compound	symmetry	case	method	remark	result
Y5Pd2Bi	I4/mcm	-	r²SCAN	-	mean imaginary part of the interband dielectric function from 800 to 2500 nm 37
AgScSe2	P-3m1	Sc vacancy, in the growth that favours it most	r2SCAN with HSE06 band edges	further charges may be stable	E_form (EF at midgap) 0.16 eV
zinc germanium nitride	R-3m	-	MGGAC	-	average electron effective mass 0.35 mₑ
Cs2LiP	Cmcm	-	r2SCAN+rVV10	-	nearest-neighbour Li–P distance 2.39 Å; Cs–Cs nearest-neighbor distance 3.69 Å
CrSn2	I4/mmm	-	HSE	-	elastic modulus C33 156.7 GPa; elastic modulus C44 85.49 GPa; νH 0.245; longitudinal sound velocity vl (polycrystalline) 4.900 km s⁻¹; shear sound speed (polycrystalline) 2.848 km s⁻¹; θD from elastic constants 357.4 K
Tb7MnI12	R-3	-	r2SCAN+rVV10	-	net non-4f magnetic moment 0.00 μB per formula unit
C14H8O2	P21/c	-	r2SCAN+rVV10 shifted to the HSE06 gap	-	real part of the refractive index for E ∥ b at 589 nm 1.77; RI at 589 nm (18° from the c axis) 2.21; refractive index at 589 nm in a direction 14° from the a axis 2.58
Pd3NiSn6	P21/c	-	r²SCAN	-	density of states within about 0.4 eV of the Fermi energy 0.397 states/eV per atom
TiAuSi2	Cmcm	-	r²SCAN	-	optical reflectivity R at 450 nm 55 %; optical reflectivity R at 550 nm 58 %; optical reflectivity R at 633 nm 55 %; optical reflectivity R at 650 nm 55 %
β-trilithium hexafluoroaluminate	-	-	r²SCAN	-	average Bader volume per Li atom 3.0 Å^3; average Bader volume per Al atom 3.0 Å^3; average Bader volume per F atom 14.0 Å^3
YTiNi2	P4/mmm	-	r²SCAN	-	n(Y 4d) per atom summed over filled states 2.3; Y 4d-band center vs. EF (occupied states) -2.01 eV; n(Ti 3d) per atom summed over filled states 2.9; Ti 3d-band center vs. EF (occupied states) -2.25 eV; n(Ni 3d) per atom summed over filled states 8.8; Ni 3d-band center vs. EF (occupied states) -2.14 eV
NaBaBiZrO6	F-43m	-	r2SCAN+SOC	-	valence-band spin splitting Δv 0.00 meV; spin-orbit-induced spin splitting in the conduction band 0.00 meV
Pd2Pt8Sb	C2/m	-	r²SCAN	-	mean Bader effective charge QB of Pd 0.13 e; mean Bader effective charge QB of Pt -0.17 e; mean Bader effective charge QB of Sb 1.13 e
TaNi2Ru	P4/mmm	-	r²SCAN	-	bare intraband plasma frequency ħω_p 4.03 eV; lowest principal unscreened plasma frequency 3.61 eV; lowest plasmon frequency 15.85 eV; solar energy absorption of an opaque layer 37 %; daylight transmittance of a 10 nm film 9 %; width of the energy range where the principal components of Re ε differ in sign 0.00 eV
CsLi3Sn4Br12	Im-3	119Sn Mössbauer spectrum	r2SCAN+rVV10	-	isomer shift (IS) at the Sn site relative to CaSnO3 or SnO2 4.21 mm/s; nuclear quadrupole splitting of Sn -0.05 mm/s; EFG tensor eigenvalue Vzz for Sn 0.61 ×10²¹ V/m²; Sn-site field-gradient asymmetry parameter 0.00
Ca2SiO3Cl2	I4/m	-	r2SCAN shifted to the HSE06 gap	-	RI at 589 nm (polarization ⊥ c) 1.74; refractive index at 589 nm for light polarized along c 1.73
C7H14O2Cl2	P1	-	r2SCAN+rVV10	-	stiffness matrix element C45 -1.6 GPa; stiffness matrix element C46 -2.1 GPa; stiffness matrix element C56 1.3 GPa
CuCoO3	R-3	-	r2SCAN+U	-	ab-plane hole mass 3.5 mₑ; effective mass of holes in the c direction 2.4 mₑ
Ca8In16O31Te	R3m	no spin	r2SCANh	-	calculated band gap 2.42 eV
AgMnV2O7	C2	-	r2SCAN+U	-	average volume per atom 13.0 A^3/atom
K2TiNbO6	Fm-3m	-	GGA-PBEsol	doubtful: two programs disagree under PBEsol	lowest zone-center optical phonon frequency (negative if imaginary) -82.83 cm-1
K2La2SSe3	P3m1	-	SevenNet-0+D3(BJ) (machine-learned potential)	-	lowest zone-center optical phonon frequency (negative if imaginary) 32.77 cm-1
TlFeBr4	I41/amd	-	r2SCAN+U+rVV10	-	ab-plane hole mass 2.5 mₑ; effective mass of holes in the c direction 42 mₑ
Hf4TiN4	I4/m	-	r²SCAN	-	EFG tensor eigenvalue Vzz for Hf -6.15 ×10²¹ V/m²; Hf-site field-gradient asymmetry parameter 0.64; Hf quadrupolar coupling constant CQ (absolute value) 501 MHz; highest nuclear quadrupole resonance frequency of hafnium 103 MHz; EFG tensor eigenvalue Vzz for Ti 0.47 ×10²¹ V/m²; Ti-site field-gradient asymmetry parameter 0.00
film of Co2Si(101) on AlSb(111)B, coincidence cell 2	-	-	r2SCAN+rVV10 with HSE06 band edges	this method failed a lab check: a barrier's change between two metals on one substrate	Schottky barrier height for electrons 1.05 eV; Schottky barrier height for holes 0.499 eV
iron iodate	P63	-	r²SCAN	-	Fe root mean square displacement (1D RMSD) at 298 K 0.098 Å; I root mean square displacement (1D RMSD) at 298 K 0.102 Å; O root mean square displacement (1D RMSD) at 298 K 0.126 Å
LaPd2Zn	R-3m	-	r²SCAN	-	average volume per atom 20.5 A^3/atom
Ca2Pt7CuP3	I-4m2	-	r²SCAN	-	real part of the relative permittivity at 633 nm -5.2; imaginary part of the dielectric function at 633 nm 21
La4FeAg	C2/c	-	r²SCAN	-	n(La 5d) per atom summed over filled states 2.3; La 5d-band center vs. EF (occupied states) -1.30 eV; n(La 4f) per atom summed over filled states 0.1; La 4f-band center vs. EF (occupied states) -1.04 eV; n(Fe 3d) per atom summed over filled states 6.7; Fe 3d-band center vs. EF (occupied states) -2.21 eV
Sr5Ag2Bi5	C2/m	-	r2SCAN+rVV10	-	average Bader volume per Sr atom 21.5 Å^3; average Bader volume per Ag atom 26.7 Å^3; average Bader volume per Bi atom 46.6 Å^3
KAmSe2	R-3m	-	r2SCAN+rVV10	-	interband contribution to ε2 at 0.5 eV 3.3; interband contribution to ε2 at 0.75 eV 3.6; interband contribution to ε2 at 1 eV 0.95; interband contribution to ε2 at 1.25 eV 0.64; interband contribution to ε2 at 1.5 eV 0.08; interband contribution to ε2 at 2 eV 2.2
YSc6Mg	P-6m2	-	r²SCAN	-	n(Y 4d) per atom summed over filled states 2.4; Y 4d-band center vs. EF (occupied states) -1.05 eV; n(Sc 3d) per atom summed over filled states 1.9; Sc 3d-band center vs. EF (occupied states) -0.84 eV